We ran hybrid DFT (HSE06) on Ca$_{2}$CdAs$_{2}$ in #36 and found that its unit cell volume (20 atoms) is 513.8 Å³ and its volume per atom is 25.69 Å³.